First-principles data

In experiments on HfO2 (monoclinic, P21/c), the thermal conductivity is 1.14 W/(m K). HfO2 (Pca21) was studied in r²SCAN, where its softest optical mode frequency at q = 0 (negative if unstable) equals 124.5 cm-1, its orientation-averaged phonon thermal conductivity at room temperature equals 11.26 W/(m·K) and its directionally averaged lattice thermal conductivity at room temperature without isotope scattering equals 11.29 W/(m·K).